When Li2ZnGeTe4 (space group I-4) is calculated with HSE06+D3, the net spin moment is 0.0 μB/atom.
We ran r2SCAN on intermetallic CoNiAg (space group #107) and found that its volume per atom is 13 Å^3/atom.
When GaSi2P (space group #160) is calculated with PBEsol, with HSE06's band energies, the μW for holes is 220 cm²/(V s) and the μh ⊥ c (tetragonal, trigonal or hexagonal) is 620 cm²/(V s).
When aluminum tetraoxycarbide (Al4CO4) (space group #36) (+4.5% shear strain between [010] and [100]) is calculated with PBEsol, the theoretical band gap is 3.7 eV.